DFT results

Y-Mg-Co compound Y2MgCo2 (C2/c)
functional: r2SCAN
elastic shear modulus: 29.7 GPa
modulus of elasticity: 76.0 GPa
ν: 0.28
ρ: 5.15 g cm⁻³
bulk modulus (K): 55.6 GPa
AU: 0.49

a-Zr-Hf-La-O (cation ratio Zr:Hf:La = 60:32:8)
functional: r2SCAN
remark: a learned potential made the glass
low-frequency dielectric constant: 22.110

calcium nickel platinum oxide CaNiPtO4 (Imma)
functional: r2SCAN+U
remark: has imaginary modes
largest imaginary phonon frequency: -44 cm-1
maximum phonon frequency: 672 cm-1
zone-center wavenumber νLO of the highest longitudinal mode: 672 cm-1

brownmillerite GaScSr2O5, vacant O site, on the 8c site with fractional coordinates (0.01, 0.75, 0.25)
functional: r2SCAN with HSE06 band edges
remark: further charges may be stable
number of singly occupied orbitals in the +2 charge state: 0.00
number of singly occupied orbitals in the +1 charge state: 1
number of singly occupied orbitals in the 0 charge state: 0.00

Mg-Ti-Ta compound MgTiTa (P4/nmm)
functional: r2SCAN
reflectance at 450 nm: 54 %
reflectance at 550 nm: 52 %
reflectance at 633 nm: 67 %
reflectance at 650 nm: 69 %

lanthanum nickel silicide La2NiSi3 (P6/mmm)
functional: r2SCAN
principal EFG component Vzz at the Ni site: 3.64 ×10²¹ V/m²
asymmetry parameter of the electric field gradient at Ni: 0.00
Ni NQCC (absolute value): 14.3 MHz
frequency of the uppermost Ni NQR line: 7.13 MHz
principal EFG component Vzz at the Si site: 2.43 ×10²¹ V/m²
asymmetry parameter of the electric field gradient at Si: 0.06

wolframite-type TaGaO4, (001) biaxial strain, ε = +1.2%
functional: r2SCAN
min. optical phonon freq. at Γ (imag. as negative): 113.2 cm-1

cubic RhSi (100)/cubic In2O3 (100) interface
functional: r2SCAN+rVV10 with HSE06 band edges
remark: this method failed a lab check: a barrier's change between two metals on one substrate
φBn: -0.266 eV
φBp: 2.87 eV

a-Si-Sr-O (cation ratio Si:Sr = 75:25)
functional: HSE06
remark: a learned potential made the glass
calculated Eg including tail states: 5.372 eV

Sr-Ca-Ag-Sn compound SrCaAgSn (F-43m)
functional: r2SCAN
real dielectric function ε1(633 nm): -2.6
imaginary part of the relative permittivity at 633 nm: 17

ordered BaZr0.75Ti0.25O3 (P4/mmm), O 1s XPS peak
functional: HSE06
binding energy with respect to the top of the valence band: 526.18 eV

barium lanthanum zinc oxide BaLa2ZnO5 (I4/mcm), Ba-site K
functional: r2SCAN with HSE06 band edges
number of singly occupied orbitals in the +1 charge state: 0.00
number of singly occupied orbitals in the 0 charge state: 1
number of singly occupied orbitals in the -1 charge state: 0.00

polar orthorhombic ZrO2, Zr-site Cr
functional: r2SCAN with HSE06 band edges
number of singly occupied orbitals in the +2 charge state: 0.00
number of singly occupied orbitals in the +1 charge state: 1
number of singly occupied orbitals in the 0 charge state: 2
number of singly occupied orbitals in the -1 charge state: 3
number of singly occupied orbitals in the -2 charge state: 4

lithium iridium hydride Li3IrH6 (Pnma), hole transport
functional: r2SCAN + spin-orbit coupling
remark: The holes are so heavy that they may hop rather than move in bands, which the calculation assumes
thermoelectric power (TEP) at 600 K with doping of 1e+18 per cubic centimetre: 859 μV K⁻¹
thermoelectric power (TEP) at 600 K with doping of 1e+19 per cubic centimetre: 661 μV K⁻¹
thermoelectric power (TEP) at 600 K with doping of 1e+20 per cubic centimetre: 462 μV K⁻¹
thermoelectric power (TEP) at 600 K with doping of 1e+21 per cubic centimetre: 262 μV K⁻¹

Ho-Ag-Sn compound Ho3Ag4Sn4 (Immm)
functional: r2SCAN
reflectance at 450 nm: 51 %
reflectance at 550 nm: 48 %
reflectance at 633 nm: 48 %
reflectance at 650 nm: 49 %

Co-Pd-Zn compound CoPd6Zn (P4/mmm)
functional: r2SCAN
Zn NQCC (absolute value): 1.02 MHz
frequency of the uppermost Zn NQR line: 0.307 MHz

4H-SiC (P63mc), Mg on Si's site next to a vacancy of Si
functional: HSE06
remark: Mg_Si–v_Si can rearrange into a lower defect; v_Si can rearrange into a lower defect
E_bind for p-type limit, EF = Ev (> 0 is attractive): 1.21 eV

InGeTe3 (R-3), Te-site I
functional: DD-RSH-CAM
(+/0) CTL above the VBM: 1.23 eV
(+/0) CTL below the CBM: 0.00 eV

MoP (P63/mmc)
functional: r2SCAN
mean density of states in a window of roughly ±0.2 eV centred on EF: 0.420 states/eV per atom

Sc2CuB4O10 (P21/c)
functional: r2SCAN
cV(298 K): 0.679 J g⁻¹ K⁻¹

a-Ta-Hf-Sc-O (cation ratio Ta:Hf:Sc = 37:36:27)
functional: r2SCAN+rVV10
remark: a learned potential made the glass
amorphous limit of thermal conductivity (Cahill–Pohl) at 300 K: 0.88 W m⁻¹ K⁻¹
high-temperature limit of the Cahill-Pohl minimum thermal conductivity: 0.97 W m⁻¹ K⁻¹
vL: 4.65 km/s
shear sound velocity: 2.45 km/s

Ga3B2As5 (R3m)
functional: r2SCAN
min. optical phonon freq. at Γ (imag. as negative): 51.82 cm-1
average κL at 300 K: 26.09 W m⁻¹ K⁻¹
in-plane (⊥ c) lattice thermal conductivity at 300 K: 29.75 W m⁻¹ K⁻¹
orientation-averaged phonon thermal conductivity at 300 K for isotopically pure material: 26.77 W m⁻¹ K⁻¹

TiMg (P4/nmm)
functional: HISS
min. optical phonon freq. at Γ (imag. as negative): 133.3 cm-1

cesium strontium uranium selenide Cs3Sr2USe6 (C2/m), absolute temperature 300 K
functional: r2SCAN+rVV10
50% quantile of the κL-weighted phonon frequency distribution: 30 cm-1
90% quantile of the κL-weighted phonon frequency distribution: 88 cm-1